DFT-r2SCAN run on Hf2Mn4Ga3C3 (space group C2/c) finished: spin polarization ratio at the Fermi level = -2 %